Ga3AlP3N in Pmm2
functional: PBEsol
unit cell volume (8 atoms): 139.0 Å³
volume per atom: 17.38 Å³

AuCu₂Zr₃ in P4mm, no. 99
functional: r2SCAN
unit cell volume (6 atoms): 109.7 Å³
volume per atom: 18.28 Å³

V5NiPd4 in P4/mmm
functional: r2SCAN
unit cell volume: 137.5 Å³
number of atoms in the cell: 10
volume per atom: 13.75 Å³

Y₂CSe in R3m, no. 160
functional: r2SCAN
unit cell volume (hexagonal axes): 243.6 Å³
number of formula units Z: 3

SnMg₄SiO₈ in F4̄3m, no. 216
functional: r2SCAN
unit cell volume: 581.2 Å³
number of formula units Z: 4
volume per atom: 10.38 Å³

Ti₂AsSe₆ in C2/m, no. 12
functional: r²SCAN+rVV10
unit cell volume (18 atoms): 415.4 Å³

SnGeSiO6 in P2
functional: PBE
unit cell volume: 159.3 Å³
number of formula units Z: 1

CSi3 in P3m1
functional: PBEsol
unit cell volume (Z = 1): 58.19 Å³

2H-SnS2 in P-3m1
functional: LDA
unit cell volume: 65.12 Å³
number of atoms in the cell: 3
volume per atom: 21.71 Å³

GeSbSe₄ in C2/c, no. 15
functional: r²SCAN+rVV10
unit cell volume: 1393 Å³
number of formula units Z: 8

Li3LaAgAu3 in Cm
functional: PBEsol
unit cell volume (Z = 2): 294.1 Å³

SnSi₃O₈ in C2, no. 5
functional: SevenNet-0 (machine-learned potential)
unit cell volume: 397.0 Å³
number of formula units Z: 2
volume per atom: 16.54 Å³

MgHg2Be2Te5 in Imm2
functional: HSE06
unit cell volume (Z = 2): 589.0 Å³
volume per atom: 29.45 Å³

Mn₂CaO₄ in Pbcm, no. 57
functional: HSEsol
unit cell volume: 295.7 Å³
number of formula units Z: 4
volume per atom: 10.56 Å³

Ni₂YSi₂ in I4/mmm, no. 139
functional: r2SCAN
unit cell volume (10 atoms): 147.9 Å³

AlPd₂ in Pnma, no. 62
functional: r2SCAN
unit cell volume (Z = 4): 172.4 Å³

Ba4Tl3InBi4 in Cm
functional: PBEsol
unit cell volume: 927.1 Å³
number of formula units Z: 2

tetragonal zinc phosphide
functional: MS2
unit cell volume (40 atoms): 722.0 Å³
volume per atom: 18.05 Å³

Na2PtSe2 in Cmc21
functional: LDA
unit cell volume (Z = 4): 422.2 Å³
volume per atom: 21.11 Å³

FeB-type lanthanum monosilicide
functional: PET-OMat-S (machine-learned potential)
unit cell volume (8 atoms): 205.2 Å³

CuNaSe in P6₃/mmc, no. 194
functional: BEEF-vdW
unit cell volume (6 atoms): 126.1 Å³
volume per atom: 21.01 Å³

SnZnCs₂ in Cmcm, no. 63
functional: HISS
unit cell volume: 713.7 Å³
number of atoms in the cell: 16

LAMOX (La₂Mo₂O₉) in P1, no. 1
functional: r2SCAN
unit cell volume: 374.4 Å³
number of formula units Z: 2

Mg₄Sb₂S in I4/mmm, no. 139
functional: PBEsol
unit cell volume: 330.5 Å³
number of formula units Z: 2

Pt₇Sc in Fm3̄m, no. 225
functional: r2SCAN
unit cell volume (32 atoms): 497.6 Å³

Zn₃Cs₂N₂S in P6/mmm, no. 191
functional: PBE
unit cell volume: 246.4 Å³
number of formula units Z: 1
volume per atom: 30.80 Å³

AuCu3-type YIn3 in Pm-3m
functional: PET-OMAD-S (machine-learned potential)
unit cell volume (4 atoms): 95.01 Å³

GeSiN₂O in Cm, no. 8
functional: PET-OMat-S (machine-learned potential)
unit cell volume: 261.1 Å³
number of formula units Z: 4
volume per atom: 13.05 Å³

ZnAg₃V₂ in P4/mmm, no. 123
functional: PET-OMAD-S (machine-learned potential)
remark: not the ground state
unit cell volume: 89.11 Å³
number of atoms in the cell: 6
volume per atom: 14.85 Å³

ordered AuPSe₁.₅S₀.₅ in P1, no. 1
functional: vdW-DF-cx
unit cell volume: 178.2 Å³
number of atoms in the cell: 8
volume per atom: 22.28 Å³

B₄P₃Sb in P3m1, no. 156
functional: HSE12s
unit cell volume: 104.2 Å³
number of formula units Z: 1

Ni₇Mn₄Ge₆ in Im3̄m, no. 229
functional: r2SCAN
unit cell volume (Z = 2): 448.5 Å³